monoclinic ZrO2 in P21/c, La on Zr's site next to Ti on Zr's site | HSE06 (remark: the host may rearrange around La_Zr–Ti_Zr(+2); the host may rearrange around La_Zr(+1)) | association energy for La_Zr (q = +1) + Ti_Zr (q = +1) → (La_Zr-Ti_Zr) (q = +2) (energy cost of separating the pair) 0.47 eV
m-hafnium oxide, Sr_Hf–Sr_Hf pair | HSE06 (remark: the host may rearrange around Sr_Hf–Sr_Hf(+1); a lower state of Sr_Hf–Sr_Hf(+1) may be missing; the host may rearrange around Sr_Hf(+2)) | association energy for Fermi level at the host's own trapped hole's level (energy cost of separating the pair) 0.41 eV
α-quartz silica, C_O–S_O pair | PBE0 (remark: the host may rearrange around C_O–S_O(+2)) | association energy for C_O (q = +2) + S_O (q = 0) → (C_O-S_O) (q = +2) (energy cost of separating the pair) 2.11 eV
aluminum nitride, Ca_Al–Va_Al pair | PBE0 (remark: Ca_Al–v_Al can rearrange into a lower defect; v_Al can rearrange into a lower defect) | association energy for Ca_Al (q = -1) + Va_Al (q = -1) → (Ca_Al-Va_Al) (q = -2) (energy cost of separating the pair) -0.07 eV | association energy for Ca_Al (q = -1) + Va_Al (q = -2) → (Ca_Al-Va_Al) (q = -3) (energy cost of separating the pair) -0.34 eV
c-boron nitride, O_N–Si_B pair | PBE0 | association energy for O_N (q = +1) + Si_B (q = +1) → (O_N-Si_B) (q = +2) (energy cost of separating the pair) -0.93 eV | association energy for O_N (q = -1) + Si_B (q = +1) → (O_N-Si_B) (q = 0) (energy cost of separating the pair) 2.03 eV
4H-SiC in P63mc, Sc on Si's site next to interstitial C | HSE06 (remark: Sc_Si–C_i(+3) can rearrange into a lower defect; Sc_Si–C_i(+3) may not be converged) | association energy for Sc_Si (q = 0) + C_i (q = +2) + h⁺ → (Sc_Si-C_i) (q = +3) (energy cost of separating the pair) 1.36 eV
ordered Hf0.5Zr0.5O2 in #7, Sr_Hf–Va_O pair, compositionally ordered alloy | HSE06 (remark: the host may rearrange around Sr_Hf–v_O(+2); the host may rearrange around Sr_Hf(+2)) | association energy for Fermi level at the host's own trapped hole's level (energy cost of separating the pair) 0.47 eV
β-gallium oxide, Hf_Ga–Sn_Ga pair | r2SCAN | association energy for Hf_Ga (q = +1) + Sn_Ga (q = +1) → (Hf_Ga-Sn_Ga) (q = +2) (energy cost of separating the pair) -0.42 eV
cuprous oxide in #224, Zn_Cu–H_i pair | r2SCAN | association energy for Zn_Cu (q = +1) + H_i (q = +1) → (Zn_Cu-H_i) (q = +2) (energy cost of separating the pair) -0.23 eV | association energy for Zn_Cu (q = +1) + H_i (q = 0) → (Zn_Cu-H_i) (q = +1) (energy cost of separating the pair) 0.39 eV | association energy for Zn_Cu (q = 0) + H_i (q = 0) → (Zn_Cu-H_i) (q = 0) (energy cost of separating the pair) 0.88 eV
rutile SnO2 in P42/mnm, F on O's site next to N on O's site | r2SCAN | association energy for F_O (q = +1) + N_O (q = 0) → (F_O-N_O) (q = +1) (energy cost of separating the pair) 0.14 eV | association energy for F_O (q = +1) + N_O (q = -1) → (F_O-N_O) (q = 0) (energy cost of separating the pair) 0.72 eV
silicon, S_Si–C_i pair | r2SCAN (remark: S_Si–C_i can rearrange into a lower defect) | association energy for S_Si (q = +1) + C_i (q = 0) → (S_Si-C_i) (q = +1) (energy cost of separating the pair) 1.85 eV
zinc oxide, In_Zn–Si_Zn pair | r2SCAN | association energy for In_Zn (q = +1) + Si_Zn (q = +2) → (In_Zn-Si_Zn) (q = +3) (energy cost of separating the pair) -0.90 eV